Simulation summary

NaScSn (Pnma) by r²SCAN → density 3.74 g cm⁻³, energy relative to competing phases 117 meV per atom, cohesive energy Ec 3.19 eV atom⁻¹
RbLuTiO4 (P4/nmm) by PBE → density 6.07 g cm⁻³, energy relative to competing phases 51 meV per atom, cohesive energy Ec 6.17 eV atom⁻¹
NbO2Br (Cmcm) by r²SCAN → computed lowest direct bandgap 2.10 eV
Mg7Pt2C (I4/mmm, No. 139) by r²SCAN → photon-energy span of the hyperbolic band 0.00 eV, chroma √(a*² + b*²) 2, lightness L* 90, CIELAB a* -2, b* (yellowness/blueness) 2, lowest plasma energy Ep over electric-field directions 2.52 eV
CdMnS2 (Pna21, No. 33) by r²SCAN → E_form -0.96 eV atom⁻¹
LiLaSiS4 (Ama2) by r2SCAN+rVV10 → average volume per atom 21.7 Å^3/atom
Ge4As2Te7 (R-3m, No. 166) by r2SCAN+rVV10 → conduction-band density of states effective mass 1.10 m_e, lightest principal electron mass 0.11 m_e, m*e along the heaviest axis 0.66 m_e, splitting between the lowest and next conduction bands at the conduction band minimum 0.45 eV, hole density-of-states effective mass 0.19 m_e, lowest hole effective mass in any crystal direction 0.09 m_e
Si2As2O (Cmc21, No. 36) by WC → electron effective mass m* 0.38 m_e